compound, space group, case, method, result
NiTi2O5, Cmcm, -, r2SCAN+U, "rms displacement of Ni along the a axis at 298 K 0.072 Å; square root of the b-axis mean-square displacement of Ni at 298 K 0.068 Å; u_rms,∥c(Ni, 298 K) 0.069 Å; rms displacement of Ti along the a axis at 298 K 0.062 Å; square root of the b-axis mean-square displacement of Ti at 298 K 0.064 Å; u_rms,∥c(Ti, 298 K) 0.067 Å"
Ca1 Y2 Zn2, Cmcm, -, r2SCAN, ε2^inter(3 eV) 11; ε2^inter(5 eV) 4.0
cubic HfV2, Fd-3m, on the lattice of TaV2, PBEsol, softest optical mode frequency at q = 0 (negative if unstable) 124.4 1/cm
Ge4 Hf1 Ni4 Zr2, Immm, -, r2SCAN, mean Bader charge on hafnium atoms 1.59 e; mean Bader charge on zirconium atoms 1.62 e; mean Bader charge on nickel atoms -0.42 e; mean Bader charge on germanium atoms -0.79 e